DFT results

monoclinic V3WSe8 in Cm by r²SCAN+rVV10 → E_f -0.78 eV per atom
cubic BeS(110)/monoclinic TaON(100) interface by r²SCAN+rVV10 → interfacial work of separation 1.60 J/m², closest atomic contact across the interface 1.60 Å, dipole-induced potential shift at the interface 0.634 eV
triclinic ordered CaC2N2Se0.5S1.5 in P1 by DFT (r2SCAN) → Γ-point frequency of the computational cell's topmost phonon branch 2084 cm^-1
KInSiS4 in Cmcm by r²SCAN+rVV10 → E_hull 64 meV/atom, cohesive energy Ec 3.92 eV per atom, mass density 2.76 g/cm3